Computed values

[PBEsol, quasi-harmonic to first order, at constant pressure, with the electrons' part, if any] Rh₆Mg₅As₆ (Im-3m, #229): C_p at 300 K (PBEsol) = 406 J/(mol K)
[PBEsol, quasi-harmonic to first order, at constant pressure, with the electrons' part, if any] NiThSi₂ (Cmcm, #63): C_p at 300 K (PBEsol) = 91.6 J/(mol K)